Calculated properties

Task: estimate the BEEF-vdW result for HfZrH4S4 in C2/m.
Answer: cell volume 416.4 Å³ and number of formula units Z 2

Q: What does r2SCAN give for cubic calcium nitride (Ca₃N₂) in No. 206?
A: The cell volume is 1480 Å³, the number of atoms in the cell is 80 and the volume per atom is 18.50 Å³.